Calculated properties

Ba₃Te₂Se (P3̄m1) by r²SCAN+rVV10 → m_h (∥ ab) 0.70 m_0, m*_h,∥c 0.97 m_0
C3S (Ca₃SiO₅) (P6₃mc) by DFT-r2SCAN → m*_h,∥c 0.60 m_0
NaMgAsO₄ (Pnma) by DFT-r2SCAN → m*_h,b 2.6 m_0, a-axis hole effective mass 16 m_0, m*_h,∥c 40 m_0
Na₂Ba₃Cr₄F₂₀ (P2₁/c) by r²SCAN+U → m_h at 3° to [001] 25 m_0